PdNb2Ta8 in C2/m, no. 12 (under uniaxial strain of -1.6% in the [010] direction) was studied in r2SCAN, where its first-shell Nb bond distance (max.) equals 2.846 Å and its mean transverse strain ε_trans equals 0.594 %.

Sn2NbSe6 in C2/m, no. 12 (under 2 GPa pressure) was studied in r²SCAN+D3(BJ), where its first-shell Nb bond distance (max.) equals 2.611 Å and its relative volume variation equals -5.405 %.